Calculated properties

r²SCAN gives the cubic TiAlLaSrO6 (210) surface (space group F-43m) a γ_surf of 1.71 J/m². r2SCAN+rVV10 predicts that a film of CaF2(111) on trigonal Pr2O3(0001) has a work of interfacial separation of 1.55 J/m², a minimum distance across the interface d_min of 2.41 Å and an interfacial dipole shift of 0.399 eV. r²SCAN predicts that orthorhombic GaAu8Sc2 (space group Immm) has a resistivity–mean free path product along the worst axis of 39.2 ×10⁻¹⁶ Ω m². r2SCAN+U+rVV10 gives triclinic MnAg2CsBr8 (space group P-1) a net magnetization of 0.00 Bohr magnetons per atom.